Calculated properties

Crystal  Symmetry  Theory  Volume of the unit cell [Å³]  Number of atoms in the cell
Sn(OH)Cl  P-1  r2SCAN+rVV10  140.6  8